## orthorhombic Ag₂CdSe₂Te₂Ti (space group Fmm2)
PET-OMAD-S (machine-learned potential) results
lowest ω_opt(Γ) (< 0 if imaginary): 29.82 cm^-1

## η-AuSn4 (space group Ccce), -1.6% biaxial strain in the (010) plane
SevenNet-l3i5 (machine-learned potential) results
lowest ω_opt(Γ) (< 0 if imaginary): 21.42 cm^-1

## cubic AsCu₃S₄ (space group P4̄3m), +2.4% (001) biaxial strain, out-of-plane dimension fixed
DFT-PBEsol results
lowest ω_opt(Γ) (< 0 if imaginary): 83.65 cm^-1

## tetragonal BiOS₂Sb (space group P4/nmm), -3% (001) biaxial strain
SevenNet-l3i5+D3(BJ) (machine-learned potential) results
lowest ω_opt(Γ) (< 0 if imaginary): 30.85 cm^-1

## orthorhombic WTi₃Si₄ (tungsten titanium silicide) (space group Pmm2)
DFT-PBEsol results
lowest ω_opt(Γ) (< 0 if imaginary): 120.4 cm^-1
electron-phonon coupling parameter: 0.420
mean free path of electrons at 300 K: 6.082 nm

## tetragonal CSi₂SrTa₂ (space group P4/mmm)
SOGGA11 results
lowest ω_opt(Γ) (< 0 if imaginary): 111.6 cm^-1

## rhombohedral MgCd₂ZnS₄ (magnesium cadmium zinc sulfide) (space group R3m)
r²SCAN+D4 results
lowest ω_opt(Γ) (< 0 if imaginary): 33.27 cm^-1
mean clamped-ion dielectric constant: 5.015
static refractive index n(0) averaged over directions: 2.240

## FeCdSn2SbAs3 (space group Cm)
PET-OMat-S (machine-learned potential) results
remark: not the ground state
lowest ω_opt(Γ) (< 0 if imaginary): 44.91 cm^-1